Calculated properties

Calculations on Mg3IrZn8 in R3m, rhombohedral with DFT (r2SCAN) yield a states at the Fermi level per eV per atom of its element (Ir 5d) of 0.42 and a states at the Fermi level per eV per atom of its element (Zn 3d) of 0.006.
With DFT (r2SCAN), we obtain for MgAu4Al3 in I4/mmm, tetragonal a states at the Fermi level per eV per atom of its element (Au 5d) of 0.063 and a states at the Fermi level per eV per atom of its element (Al 3p) of 0.23.
Calculations on Cr4O7 in P-1, triclinic with r2SCAN+U yield a states at the Fermi level per eV per atom of its element (Cr 3d) of 0.33 and a states at the Fermi level per eV per atom of its element (O 2p) of 0.18.
Calculations on SrMgIn2Al in I-4m2, tetragonal with DFT (r2SCAN) yield a states at the Fermi level per eV per atom of its element (Sr 4d) of 0.26, a states at the Fermi level per eV per atom of its element (In 5s) of 0.023, a states at the Fermi level per eV per atom of its element (In 5p) of 0.29 and a states at the Fermi level per eV per atom of its element (Al 3p) of 0.12.
With DFT (r2SCAN), we obtain for Zr2CrSi2 in C2/m a states at the Fermi level per eV per atom of its element (Zr 4d) of 0.58, a states at the Fermi level per eV per atom of its element (Cr 3d) of 0.57 and a states at the Fermi level per eV per atom of its element (Si 3p) of 0.086.
With DFT (r2SCAN), we obtain for BaCa2MgAu4 in R-3m, rhombohedral a states at the Fermi level per eV per atom of its element (Ba 5d) of 0.99, a states at the Fermi level per eV per atom of its element (Ca 3d) of 0.54 and a states at the Fermi level per eV per atom of its element (Au 5d) of 0.040.
Calculations on Sr2ZnSbO6 in R-3, rhombohedral with DFT (r2SCAN) yield a states at the Fermi level per eV per atom of its element (Sr 4d) of 0.035, a states at the Fermi level per eV per atom of its element (Zn 3d) of 0.30, a states at the Fermi level per eV per atom of its element (Sb 5s) of 0.002, a states at the Fermi level per eV per atom of its element (Sb 5p) of 0.012 and a states at the Fermi level per eV per atom of its element (O 2p) of 0.76.
With r2SCAN+rVV10, we obtain for Bi5S7 in C2/m, monoclinic a states at the Fermi level per eV per atom of its element (Bi 6s) of 0.007, a states at the Fermi level per eV per atom of its element (Bi 6p) of 0.53 and a states at the Fermi level per eV per atom of its element (S 3p) of 0.075.
Calculations on Zn7In6 in R-3m, rhombohedral with DFT (r2SCAN) yield a states at the Fermi level per eV per atom of its element (Zn 3d) of 0.007, a states at the Fermi level per eV per atom of its element (In 5s) of 0.12 and a states at the Fermi level per eV per atom of its element (In 5p) of 0.36.